| Compound | Space group | System | experimental value | Method | Result |
|---|---|---|---|---|---|
| CaAg5In2 | Immm | - | - | r2SCAN | real permittivity ε′ at 633 nm -17; imaginary part of the dielectric function at 633 nm 9.4 |
| Nb₂RhB₂ | P4/mnc, tetragonal | spin-orbit: if heavy | - | r2SCAN | 300 K resistivity of 8-nm-wide square nanowires from r2SCAN, corrected for spin-orbit interaction where applicable 136.7 μΩ-cm |
| rutile SnO2 | P42/mnm | - | longitudinal speed of sound = 6.95 km/s (cassiterite), transverse speed of sound = 3.818 km/s (rutile, 298 K, Hill average from single-crystal constants, ultrasonic pulse), Debye temperature = 570 K | LDA | longitudinal wave velocity v_l 6.87 km/s; v_T 3.63 km/s; Debye temperature 515 K |
| NaLiCuOF₂ | P1̄, triclinic | - | - | r2SCAN | largest atomic magnetic moment 0.62 Bohr magnetons; magnetic polarization J 0.00 T; ferromagnetic stabilization energy relative to the lowest competing magnetic order -51 meV per magnetic atom |
| Ba₃GeO₅ | P4̄3m, cubic | conduction-band electrons | - | HSE06 with spin–orbit coupling | S at carrier concentration 1e+18 cm⁻³ and T = 300 K -378 μV K⁻¹; S at carrier concentration 1e+19 cm⁻³ and T = 300 K -190 μV K⁻¹; S at carrier concentration 1e+20 cm⁻³ and T = 300 K -57 μV K⁻¹ |
| AgMn₂Cl₈ | P1̄, triclinic | - | - | r²SCAN+U+rVV10 shifted to the HSE06 gap | static index of refraction (electronic only) 2.32; ε_∞ 5.37; index of refraction n for 589 nm light 1.96; long-wavelength Δn 0.937; optical birefringence at 589 nm 0.775; direct optical absorption onset E_onset at 1 μm⁻¹ 1.47 eV |
| La₃Mg₄Sb₅O₂₁ | P1, triclinic | - | - | HSE06 | calculated smallest direct band-gap energy E_g,dir 3.51 eV |
| ZrTiSnS₆ | P3m1, trigonal | - | - | HSE06+D3(BJ) | wavenumber of the lowest-lying optical phonon at the Brillouin zone centre (negative if imaginary) 30.12 cm⁻¹ |
| Gd(OH)₂I | P2₁/m, monoclinic | - | - | r²SCAN+rVV10 | mean atomic volume 14.3 Å³/atom |
| Cd₂AsI | I4̄2d, tetragonal | external pressure of 1 GPa | - | vdW-DF3-opt2 | mean atomic volume 33.1 Å³/atom |
| Cs2Rb3NpO6 | C2/m | - | - | r2SCAN | calculated SOC-corrected minimum direct gap 1.26 eV |
| Rb₃Cu₂Cl₉ | R3̄c, rhombohedral | - | - | r2SCAN | largest atomic magnetic moment 0.81 Bohr magnetons; magnetic polarization J 0.00 T; ferromagnetic stabilization energy relative to the lowest competing magnetic order -20 meV per magnetic atom |